HSE06 gives a (100)-oriented Ba2ZnMoO6 surface in #225 (ZnMoO4 termination above O, from the bulk band edges) a surface ionisation energy of 7.75 eV.

r2SCAN predicts that Hf3Mo3AsP2 in #189 has an unscreened plasma energy of the conduction electrons of 2.44 eV, a smallest eigenvalue of the unscreened plasma frequency tensor of 2.05 eV, a lowest-energy plasmon of 21.32 eV, a solar absorptance α_s (opaque) of 49 %, a visible transmittance T_vis at a film thickness of 10 nm of 15 % and a width of the photon-energy range with hyperbolic dispersion of 0.00 eV.

derived from AMSET without the carriers' screening of phonons (r2SCAN's bands fitted to HSE06's, with spin-orbit coupling), and from the phonons' Boltzmann equation (r2SCAN+rVV10) gives tetragonal thallium indium ditelluride (temperature: 300) a maximum n-type thermoelectric figure of merit at 600 K (κ_L scaled from 300 K) of 1.73.

HSE06 gives lanthanum hafnate in #12 an enthalpy of formation of -3.65 eV atom⁻¹.